DFT results

## Mn4Cs3P12O36 (#8)
r2SCAN+U results
Curie-Weiss temperature θ_CW: 20 K

## InAsP6 (#160)
r2SCAN+rVV10 results
net magnetization: 0.0 μB/atom